CdRbS3Tl in Cc by r2SCAN+rVV10 -> cell volume V 2741 Å³, number of formula units Z 16, volume per atom 28.55 Å³